Calculated properties

lutetium tantalum oxide LuTaO4 [Cmmm] by r²SCAN → volume of the unit cell (12 atoms) 151.7 Å³
Sc8InSe6S6 [C2/m] by r²SCAN → unit-cell volume 1005 Å³, number of formula units Z 2
alpha-Sn by GGA-PBEsol → unit cell volume (8 atoms) 279.4 Å³
Ti4InN2Se [Amm2] by PET-OMAD-S (machine-learned potential) → volume of the conventional unit cell (16 atoms) 214.9 Å³
Zn4SSe3 [P3m1] by r²SCAN → unit cell volume 175.5 Å³, number of formula units Z 1, volume per atom 21.94 Å³
chalcopyrite BeSiP2 by r²SCAN → volume of the conventional unit cell (Z = 4) 266.7 Å³
RbGeH2 [C2] by r²SCAN+SOC → cell volume 395.9 Å³, number of atoms in the cell 16
ZrV2N [P4/nmm] by HSE → volume of the unit cell 102.6 Å³, number of atoms in the cell 8, volume per atom 12.82 Å³
intermetallic Ta2TiAl9 [Fmmm] by GGA-PBE → unit-cell volume 766.8 Å³, number of formula units Z 4, volume per atom 15.97 Å³
Pt8CrO4(SO4)7 [P-4] by r²SCAN → volume of the conventional unit cell (Z = 1) 666.2 Å³
rock-salt MgS [Fm-3m] by PBE+D3 → unit-cell volume (8 atoms) 140.2 Å³
In6GaAsP2Sb4 [Cm] by SOGGA → unit cell volume (28 atoms) 825.8 Å³, volume per atom 29.49 Å³
nickel aluminum boride Ni8Al3B [P422] by MS1 → unit cell volume 133.2 Å³, number of formula units Z 1
platinum cadmium sulfide PtCdS2 [P4/mmm] by MACE-MPA-0 (machine-learned potential) → unit cell volume (4 atoms) 74.13 Å³
rhenium molybdenum oxide ReMoO6 [P42_12] by GGA-PBEsol → volume of the unit cell 215.4 Å³, number of formula units Z 2
Ta3Nb2Mo [Cmmm] by r²SCAN+SOC → conventional cell volume 210.4 Å³, number of atoms in the cell 12
Rb2BaPb2UO9 [P-3m1] by HSE → volume of the conventional unit cell (Z = 1) 232.9 Å³, volume per atom 15.53 Å³
RbAuSe [Cmcm] by HSE → unit cell volume 415.2 Å³, number of formula units Z 4
Heusler TiNi2Al by r²SCAN → cell volume V 199.9 Å³, number of formula units Z 4
magnesium manganese sulfide MgMn2S4 [Fd-3m] by PET-OMat-S (machine-learned potential) → conventional cell volume 1093 Å³, number of formula units Z 8, volume per atom 19.52 Å³
vanadium oxide V2O3 [Ibca] by r²SCAN+U → conventional cell volume (80 atoms) 832.0 Å³
Li4CaAs2 [R-3m] by r²SCAN → volume of the unit cell (hexagonal axes) 376.5 Å³, number of atoms in the cell 21
Zr2N2Se [P-3m1] by AM05 → volume of the unit cell (5 atoms) 74.96 Å³, volume per atom 14.99 Å³
cubic InAs [F-43m] by PET-OMat-S (machine-learned potential) → volume of the conventional unit cell (Z = 4) 237.4 Å³